{"formula": "TbAl2Si2", "sg": "P-3m1, #164", "xc": "HISS", "remark": "doubtful: the run may have ended in a false, metastable or unconverged electronic or spin state; other calculations of this phase find no net moment", "total magnetic moment per formula unit [μB]": 5.64}
{"formula": "RhCo2Ni2", "sg": "Immm, #71", "xc": "r²SCAN+rVV10", "remark": "another spin order may be lower", "net magnetic moment [μB/formula unit]": 6.07}
{"formula": "NaAl(CO3)2", "sg": "R-3", "xc": "r2SCAN", "net moment [μB per formula unit]": 0.00}
{"formula": "thallium hexachloroplatinate", "sg": "Fm-3m, #225", "xc": "r2SCAN", "magnetic moment per formula unit [μB]": 0.00}
{"formula": "EuPd2Sb2", "sg": "P4/nmm", "xc": "r2SCAN", "total spin moment per formula unit [μB]": 0.00}
{"formula": "CuMn5(PO4)4", "sg": "P21", "xc": "r²SCAN+U", "magnetic moment [μB/formula unit]": 0.00}
{"formula": "Mn2SeTe", "sg": "P2/m, #10", "xc": "HSEsol", "magnetic moment per formula unit [μB]": 0.00}
{"formula": "W3Fe", "sg": "R-3m", "xc": "r2SCAN", "net moment [μB/formula unit]": 0.00}
{"formula": "NaScSi", "sg": "P4/nmm, #129", "xc": "r2SCAN", "net moment [μB/formula unit]": 0.00}
{"formula": "silver gallium sulfide", "sg": "P21/c, #14", "xc": "r2SCAN", "net magnetic moment [μB/formula unit]": 0.00}
{"formula": "CuCo3PtNi3", "sg": "P-4m2, #115", "xc": "TPSS", "remark": "another spin order may be lower", "magnetic moment [μB per formula unit]": 7.30}
{"formula": "SrZn2P2", "sg": "P-3m1, #164", "xc": "r²SCAN+rVV10", "net moment per formula unit [μB]": 0.00}
{"formula": "CsPtAs3", "sg": "Cmcm, #63", "xc": "r²SCAN+rVV10", "net moment per formula unit [μB]": 0.00}
{"formula": "NbMo3", "sg": "Fm-3m", "xc": "r²SCAN+rVV10", "net moment [μB per formula unit]": 0.00}
{"formula": "neptunium monophosphide", "sg": "P63/mmc, #194", "xc": "TM", "remark": "another spin order may be lower", "magnetic moment per formula unit [μB]": 3.79}
{"formula": "Sr2Pd2Ge", "sg": "Fdd2, #43", "xc": "r2SCAN", "net moment [μB per formula unit]": 0.00}
{"formula": "GeMoO4", "sg": "I41/a, #88", "xc": "r2SCAN", "total magnetic moment per formula unit [μB]": 0.00}
{"formula": "Ba2CoHgO4", "sg": "P2/m", "xc": "LDA+U", "remark": "another spin order may be lower", "total magnetic moment [μB/formula unit]": 3.00}
{"formula": "TiIrO3", "sg": "R3c, #161", "xc": "LAK", "remark": "another spin order may be lower", "magnetic moment [μB per formula unit]": 1.0}
{"formula": "MnPt2Ni2", "sg": "C2/m, #12", "xc": "r2SCAN", "remark": "another spin order may be lower", "net magnetic moment [μB per formula unit]": 5.65}
{"formula": "Na2PbI4", "sg": "I4/mmm", "xc": "r²SCAN+rVV10", "total magnetic moment per formula unit [μB]": 0.00}
{"formula": "SrYCoMnO6", "sg": "P-1, #2", "xc": "r²SCAN+U", "magnetic moment [μB/formula unit]": 7.0}
{"formula": "Hf4Ge2Si4SbTe", "sg": "Amm2", "xc": "r2SCAN", "total magnetic moment per formula unit [μB]": 0.00}
{"formula": "HoCu2Si2", "sg": "I4/mmm", "xc": "HSE06", "remark": "other calculations of this phase find no net moment", "total spin moment per formula unit [μB]": 4.02}